According to r²SCAN+rVV10, the rock-salt niobium nitride (100)/B3 aluminum antimonide (100) interface has a shortest distance across of 1.91 Å and an interface dipole of -1.57 eV. At the r²SCAN+rVV10 level, the trirutile magnesium antimonate (001)/trigonal silica(01-11) interface, lattice match 2 shows a shortest distance across of 1.66 Å. At the r²SCAN+rVV10 level, P63/mmc Mg(0001) on R-3m RbTmO2(0001), fit 3 shows a shortest distance across of 4.09 Å and an interface dipole of 2.41 eV. At the r²SCAN+rVV10 level, the orthorhombic HfGeTe$_{4}$(010)/cubic silicon(100) interface, lattice match 2 shows a shortest distance across of 2.59 Å and an interface dipole of -0.592 eV. According to r²SCAN+rVV10, Fm-3m Au(111) on I-42d AgGaSe2(103) has a shortest distance across of 2.45 Å and an interface dipole of -0.44 eV. According to r²SCAN+rVV10, Fm-3m HfN(100) on I-42d SiO2(110) has a shortest distance across of 2.00 Å and an interface dipole of -1.84 eV. At the r²SCAN+rVV10 level, the cubic silicon(111)/ε-GaSe(0001) interface shows a shortest distance across of 3.29 Å. At the r²SCAN+rVV10 level, the B3 aluminum antimonide (110)/cubic Ca$_{3}$BiN(110) interface shows a shortest distance across of 3.00 Å.